Computed values

According to HSE06, YGa (space group Cmcm, No. 63) has a cell volume V of 192.7 Å³ and a number of formula units Z of 4. At the r2SCAN level, ordered Cs0.5Rb0.5Te (space group Pmc2_1, No. 26) shows a unit cell volume of 347.5 Å³ and a number of atoms in the cell of 8. At the SevenNet-l3i5 (machine-learned potential) level, InAlO3 (space group Cc, No. 9) shows a cell volume of 309.9 Å³ and a number of formula units Z of 4. At the PBEsol level, ordered Sn0.5Si0.5O2 (space group I4_1md, No. 109) shows a volume of the conventional unit cell of 240.9 Å³ and a number of atoms in the cell of 24. At the LDA level, ZnSnSb2 (space group P-4m2) shows a unit cell volume of 119.4 Å³, a number of atoms in the cell of 4 and a volume per atom of 29.85 Å³. At the r2SCAN+rVV10 level, germanium(II) sulfide (GeS) (space group P6_3mc, No. 186) (remark: doubtful: it relaxed to a cell whose proportions differ from the given one's by over 8%) shows a unit cell volume of 93.16 Å³, a number of formula units Z of 2 and a volume per atom of 23.29 Å³. At the MACE-MPA-0 (machine-learned potential) level, L12 TiRh3 shows a volume of the unit cell (4 atoms) of 57.64 Å³. According to PET-OMat-S (machine-learned potential), TiRuNiSi3 (space group R3m, No. 160) has a volume of the conventional unit cell (hexagonal axes) of 267.9 Å³ and a number of formula units Z of 3. According to r2SCAN, strontium digermanide (SrGe2) (space group I4_1/amd, No. 141) has a conventional cell volume (12 atoms) of 305.0 Å³. According to r2SCAN, Zr3SiC2 (space group P6_3/mmc, No. 194) has a volume of the conventional unit cell (12 atoms) of 182.6 Å³ and a volume per atom of 15.22 Å³. At the PBEsol+D3(BJ) level, w-BN (space group P63mc) shows a cell volume V (4 atoms) of 23.44 Å³ and a volume per atom of 5.861 Å³. According to PBE+D3(BJ), B4N3P (space group R-3m, No. 166) has a volume of the conventional unit cell (hexagonal axes) of 524.9 Å³ and a number of formula units Z of 6.